First-principles data

Calculations on Cs2WO4 (C2/m) with r²SCAN yield a principal EFG component Vzz at the W site of 4.87 ×10²¹ V/m² and a (Vxx − Vyy)/Vzz at the W site of 0.98.
Calculations on GdBiO2I2 (P4mm) with r2SCAN+rVV10 yield a principal EFG component Vzz at the Gd site of 14.5 ×10²¹ V/m², a (Vxx − Vyy)/Vzz at the Gd site of 0.00, a modulus of the gadolinium nuclear quadrupole coupling e²Qq/h of 446 MHz, a highest zero-field quadrupole resonance frequency of the Gd nuclei of 223 MHz, a principal EFG component Vzz at the Bi site of -8.43 ×10²¹ V/m² and a (Vxx − Vyy)/Vzz at the Bi site of 0.00.
Calculations on Sn2TaSe6 (C2/m) with r2SCAN+rVV10 yield a principal EFG component Vzz at the Sn site of 3.72 ×10²¹ V/m², a (Vxx − Vyy)/Vzz at the Sn site of 0.14, a principal EFG component Vzz at the Ta site of -9.36 ×10²¹ V/m², a (Vxx − Vyy)/Vzz at the Ta site of 0.49, a modulus of the tantalum nuclear quadrupole coupling e²Qq/h of 717 MHz and a highest zero-field quadrupole resonance frequency of the Ta nuclei of 150 MHz.
Calculations on BaPbSnBr6 (P42nm) with r2SCAN+rVV10 yield a principal EFG component Vzz at the Sn site of -1.77 ×10²¹ V/m² and a (Vxx − Vyy)/Vzz at the Sn site of 0.28.
With r²SCAN, we obtain for La3Mg (Pm-3m) a principal EFG component Vzz at the La site of 10.3 ×10²¹ V/m², a (Vxx − Vyy)/Vzz at the La site of 0.00, a modulus of the lanthanum nuclear quadrupole coupling e²Qq/h of 51.2 MHz, a highest zero-field quadrupole resonance frequency of the La nuclei of 11.0 MHz and a principal EFG component Vzz at the Mg site of 0.01 ×10²¹ V/m².
Calculations on ZrNi3Ga2 (P63/mmc) with r²SCAN yield a principal EFG component Vzz at the Zr site of -5.24 ×10²¹ V/m², a (Vxx − Vyy)/Vzz at the Zr site of 0.00, a modulus of the zirconium nuclear quadrupole coupling e²Qq/h of 22.3 MHz, a highest zero-field quadrupole resonance frequency of the Zr nuclei of 6.68 MHz, a principal EFG component Vzz at the Ga site of 4.73 ×10²¹ V/m² and a (Vxx − Vyy)/Vzz at the Ga site of 0.00.
With r²SCAN, we obtain for Rh2IrAl (I4/mmm) a principal EFG component Vzz at the Rh site of 3.16 ×10²¹ V/m², a (Vxx − Vyy)/Vzz at the Rh site of 0.00, a principal EFG component Vzz at the Al site of 0.17 ×10²¹ V/m², a (Vxx − Vyy)/Vzz at the Al site of 0.00, a modulus of the aluminum nuclear quadrupole coupling e²Qq/h of 0.588 MHz and a highest zero-field quadrupole resonance frequency of the Al nuclei of 0.176 MHz.
With r²SCAN, we obtain for MgZrPt2Sb2 (I-42d) a principal EFG component Vzz at the Mg site of 0.048 ×10²¹ V/m², a (Vxx − Vyy)/Vzz at the Mg site of 0.00, a modulus of the magnesium nuclear quadrupole coupling e²Qq/h of 0.231 MHz, a highest zero-field quadrupole resonance frequency of the Mg nuclei of 0.069 MHz, a principal EFG component Vzz at the Zr site of -0.14 ×10²¹ V/m² and a (Vxx − Vyy)/Vzz at the Zr site of 0.00.